Calculations on N on O's site in bixbyite In2O3 (space group Ia-3) with r²SCAN with HSE06 band edges yield an E(3+/2+) - E_VBM of 1.10 eV, an E_CBM - E(3+/2+) of 1.49 eV, an E(0/-) - E_VBM of 2.01 eV and an E_CBM - E(0/-) of 0.59 eV.

Calculations on aluminum at the germanium position in Ag2GeO3 (space group P2_12_12_1) with HSE06 (remark: further charges may be stable) yield an E(0/-) - E_VBM of 0.38 eV and an E_CBM - E(0/-) of 0.93 eV.

With r²SCAN+rVV10 with HSE06 band edges, we obtain for the tellurium self-interstitial in ordered MgTe0.5S0.5 (space group P3m1) an E(2+/+) - E_VBM of 0.00 eV, an E_CBM - E(2+/+) of 2.40 eV, an E(+/0) - E_VBM of 0.05 eV and an E_CBM - E(+/0) of 2.35 eV.

With r²SCAN with HSE06 band edges, we obtain for Sr on Mg's site in Sr2MgTeO6 (space group C2/m) an E(+/0) - E_VBM of 0.74 eV and an E_CBM - E(+/0) of 3.84 eV.

With r²SCAN with HSE06 band edges, we obtain for F on S's site in sulvanite Cu3VS4 (space group P-43m) an E(+/0) - E_VBM of 0.83 eV, an E_CBM - E(+/0) of 1.20 eV, an E(0/-) - E_VBM of 1.75 eV and an E_CBM - E(0/-) of 0.29 eV.

Calculations on magnesium at the gallium position in Sr3GaN3 (space group P6_3/m) with r²SCAN with HSE06 band edges yield an E(3+/0) - E_VBM of 0.32 eV, an E_CBM - E(3+/0) of 1.10 eV, an E(0/-) - E_VBM of 0.66 eV and an E_CBM - E(0/-) of 0.76 eV.

With DD-RSH-CAM, we obtain for a zinc vacancy defect in Cd2ZnSe2S (space group Cmc2_1) (remark: further charges may be stable) an E(4+/3+) - E_VBM of 0.02 eV, an E_CBM - E(4+/3+) of 2.56 eV, an E(3+/2+) - E_VBM of 0.03 eV, an E_CBM - E(3+/2+) of 2.55 eV, an E(2+/0) - E_VBM of 0.85 eV and an E_CBM - E(2+/0) of 1.73 eV.

Calculations on the beryllium self-interstitial in CdBeS2 (space group Pna2_1) with HSE06 yield an E(-/2-) - E_VBM of 3.57 eV and an E_CBM - E(-/2-) of 0.03 eV.